DFT results

KBaH3 [#221] was studied in PBEsol, where its conventional cell volume (5 atoms) equals 99.42 Å³ and its volume per atom equals 19.88 Å³.